vdW-DF-C09 gives CdZr2Mo (P4/mmm) a unit cell volume (4 atoms) of 78.53 Å³.
r²SCAN gives HgP₂ (#96) a conventional cell volume of 553.0 Å³, a number of formula units Z of 8 and a volume per atom of 23.04 Å³.
r²SCAN+rVV10 gives CaMgTe₂ (#122) a unit cell volume (Z = 4) of 609.8 Å³.
DFT-LDA gives Ga₃AlP₃As (#8) a cell volume V of 330.3 Å³ and a number of formula units Z of 2.